compound, space group, method, result
ZnCN2, P63/mmc, r2SCAN meta-GGA, unit cell volume 84.82 Å³; number of atoms in the cell 8
hexagonal Pd2Si, -, BEEF-vdW, volume of the conventional unit cell 131.5 Å³; number of formula units Z 3; volume per atom 14.61 Å³
InGaAlN3, Cc, PET-OMAD-S (machine-learned potential), volume of the conventional unit cell (Z = 4) 294.0 Å³
Au6CuAgSn6, R3, PET-OMat-S (machine-learned potential), unit cell volume (hexagonal axes) 995.1 Å³; number of formula units Z 3
Sr2CdBiSb, Cmc21, HSE06 hybrid DFT, cell volume V (Z = 4) 694.5 Å³
Ir2S3, Pbcn, PET-OMAD-S (machine-learned potential), unit-cell volume 309.0 Å³; number of atoms in the cell 20
BeInAlS4, I-4, DFT (PBEsol), unit-cell volume (14 atoms) 286.6 Å³; volume per atom 20.47 Å³
Co4Rh, I4/m, r2SCAN meta-GGA, conventional cell volume (10 atoms) 116.5 Å³; volume per atom 11.65 Å³